Calculated properties

* Al2SrBa2As4 (space group C2/m), hole carriers: HSE06 + spin-orbit coupling thermoelectric power at 300 K and a carrier density of 1e+18 cm⁻³ 512 μV/K, thermoelectric power at 300 K and a carrier density of 1e+19 cm⁻³ 316 μV/K, thermoelectric power at 300 K and a carrier density of 1e+20 cm⁻³ 146 μV/K, thermoelectric power at 300 K and a carrier density of 1e+21 cm⁻³ 37 μV/K